{"compound": "Hf2Co2Ir2GaAl", "space_group": "P-4m2", "method": "r²SCAN", "magnitude of the Ga quadrupole coupling constant [MHz]": 0.273, "highest NQR transition frequency for Ga [MHz]": 0.136, "EFG V_zz (Al) [×10²¹ V/m²]": -0.03}
{"compound": "KCuAm2S4", "space_group": "Cmcm", "method": "r²SCAN", "magnitude of the Cu quadrupole coupling constant [MHz]": 8.79, "highest NQR transition frequency for Cu [MHz]": 5.00}
{"compound": "SrNi2Sn2", "space_group": "Fddd", "method": "r²SCAN", "magnitude of the Ni quadrupole coupling constant [MHz]": 7.02, "highest NQR transition frequency for Ni [MHz]": 3.69, "EFG V_zz (Sn) [×10²¹ V/m²]": 21.7, "tin electric field gradient (EFG) asymmetry parameter": 0.28}
{"compound": "CuCoV4O12", "space_group": "P1", "method": "r2SCAN+U", "magnitude of the Co quadrupole coupling constant [MHz]": 80.3, "highest NQR transition frequency for Co [MHz]": 16.0}
{"compound": "Rb2KOsO4", "space_group": "I4/mmm", "method": "r²SCAN", "magnitude of the K quadrupole coupling constant [MHz]": 5.95, "highest NQR transition frequency for K [MHz]": 3.04, "EFG V_zz (O) [×10²¹ V/m²]": 10.1, "oxygen electric field gradient (EFG) asymmetry parameter": 0.21, "magnitude of the O quadrupole coupling constant [MHz]": 6.23, "highest NQR transition frequency for O [MHz]": 1.85}
{"compound": "Ca2Pd4GaSi3", "space_group": "P-4m2", "method": "r²SCAN", "magnitude of the Ga quadrupole coupling constant [MHz]": 15.0, "highest NQR transition frequency for Ga [MHz]": 7.50}
{"compound": "LiMn2P3O10", "space_group": "P21/m", "method": "r2SCAN+U", "magnitude of the Mn quadrupole coupling constant [MHz]": 18.4, "highest NQR transition frequency for Mn [MHz]": 5.15}
{"compound": "RuCuGa2", "space_group": "P4/mmm", "method": "r²SCAN", "magnitude of the Cu quadrupole coupling constant [MHz]": 20.1, "highest NQR transition frequency for Cu [MHz]": 10.1, "EFG V_zz (Ga) [×10²¹ V/m²]": 0.37, "gallium electric field gradient (EFG) asymmetry parameter": 0.00, "magnitude of the Ga quadrupole coupling constant [MHz]": 1.53, "highest NQR transition frequency for Ga [MHz]": 0.765}
{"compound": "SrN2", "space_group": "C2/c", "method": "r²SCAN", "magnitude of the N quadrupole coupling constant [MHz]": 0.587, "highest NQR transition frequency for N [MHz]": 0.485}
{"compound": "TiCrSi", "space_group": "P-62m", "method": "r²SCAN", "magnitude of the Cr quadrupole coupling constant [MHz]": 13.4, "highest NQR transition frequency for Cr [MHz]": 6.71}
{"compound": "CaNi3Zn2", "space_group": "P6/mmm", "method": "r²SCAN", "magnitude of the Ni quadrupole coupling constant [MHz]": 12.0, "highest NQR transition frequency for Ni [MHz]": 6.01, "EFG V_zz (Zn) [×10²¹ V/m²]": -7.69, "zinc electric field gradient (EFG) asymmetry parameter": 0.00, "magnitude of the Zn quadrupole coupling constant [MHz]": 22.7, "highest NQR transition frequency for Zn [MHz]": 6.81}
{"compound": "Hf4MoGe3", "space_group": "I4/mcm", "method": "r²SCAN", "magnitude of the Mo quadrupole coupling constant [MHz]": 4.13, "highest NQR transition frequency for Mo [MHz]": 1.24}
{"compound": "La2PdPt2", "space_group": "Immm", "method": "r²SCAN", "magnitude of the Pd quadrupole coupling constant [MHz]": 257, "highest NQR transition frequency for Pd [MHz]": 72.2}
{"compound": "RuBr3", "space_group": "P63/mcm", "method": "r2SCAN+rVV10", "magnitude of the Br quadrupole coupling constant [MHz]": 283, "highest NQR transition frequency for Br [MHz]": 143}
{"compound": "C9H10AsNO4", "space_group": "P-1", "method": "r2SCAN+rVV10", "magnitude of the N quadrupole coupling constant [MHz]": 3.00, "highest NQR transition frequency for N [MHz]": 2.66}
{"compound": "Ga3O3(AsO4)", "space_group": "R3m", "method": "r²SCAN", "magnitude of the As quadrupole coupling constant [MHz]": 61.2, "highest NQR transition frequency for As [MHz]": 30.6}